Calculated properties

MgCd2BiClI2 (Pm); HSE06; cell volume (7 atoms) 278.5 Å³
Pb3S2Te (P-3m1, No. 164); PBEsol; cell volume (12 atoms) 335.2 Å³